Computed values

orthorhombic Gd-Ni-In compound GdNi3In6 (#59) was studied in PBE+U, where its cell volume V equals 401.0 Å³ and its number of formula units Z equals 2.
Within DFT-r2SCAN, orthorhombic MnSiN2 (#33) is found to have a cell volume V (Z = 4) of 171.2 Å³.
orthorhombic ScHO2 (#36) was studied in rev-vdW-DF2, where its cell volume V equals 169.3 Å³ and its number of atoms in the cell equals 16.
Within DFT-HSE06, monoclinic LaCO (#12) is found to have a cell volume V of 206.2 Å³ and a number of atoms in the cell of 12.